First-principles data

Q: What does LDA give for AuSi4 (space group Ccce, orthorhombic)?
A: The conventional cell volume is 316.4 Å³ and the number of formula units Z is 4.

Task: estimate the r²SCAN+rVV10 result for BaTlSn4 (space group P6/mmm, hexagonal).
Answer: cell volume (Z = 1) 181.1 Å³

Q: What does GGA-PBEsol give for NiRhCo8 (space group P4/m)?
A: The volume of the conventional unit cell (10 atoms) is 108.2 Å³.

Task: estimate the PBE+D3(BJ) result for BiSbNb2Cl16 (space group C2, monoclinic).
Answer: unit-cell volume 1148 Å³, number of formula units Z 2 and volume per atom 28.70 Å³

Q: What does GGA-PBEsol give for Cd3F2Br4 (space group I4/mmm)?
A: The volume of the conventional unit cell (18 atoms) is 531.7 Å³.

Task: estimate the r²SCAN+U result for tetragonal spinel ZnMn2O4.
Answer: cell volume (Z = 4) 303.2 Å³ and volume per atom 10.83 Å³

Q: What does r²SCAN give for Ti2ZnN MAX phase?
A: The unit cell volume is 104.1 Å³, the number of atoms in the cell is 8 and the volume per atom is 13.01 Å³.

Task: estimate the GGA-PBEsol result for FeRh2Al (space group P4/mmm, tetragonal).
Answer: volume of the unit cell 52.16 Å³, number of formula units Z 1 and volume per atom 13.04 Å³

Q: What does MS-B86bl give for Sr2SiO4 (space group P21/m, monoclinic)?
A: The volume of the conventional unit cell is 218.1 Å³ and the number of atoms in the cell is 14.

Q: What does HSE give for cubic GaAs?
A: The unit cell volume is 183.4 Å³ and the number of atoms in the cell is 8.

Q: What does TM give for In3NSb2 (space group I-4m2)?
A: The unit-cell volume (Z = 2) is 321.5 Å³.

Q: What does r²SCAN give for YRhCu4 (space group F-43m, cubic)?
A: The cell volume is 339.1 Å³ and the number of formula units Z is 4.

Task: estimate the GGA-PBE result for GeSe2 (space group I-42d, tetragonal).
Answer: unit cell volume 352.3 Å³, number of atoms in the cell 12 and volume per atom 29.36 Å³

Task: estimate the r²SCAN+D3(BJ)-ATM result for V2MoGe2 (space group P4/mbm).
Answer: volume of the conventional unit cell 142.2 Å³, number of atoms in the cell 10 and volume per atom 14.22 Å³

Task: estimate the r²SCAN+rVV10 result for Fr2KNbTe4 (space group I-42m, tetragonal).
Answer: conventional cell volume 723.8 Å³ and number of atoms in the cell 16

Task: estimate the r²SCAN result for Heusler ThAu2In.
Answer: volume of the unit cell 364.8 Å³, number of formula units Z 4 and volume per atom 22.80 Å³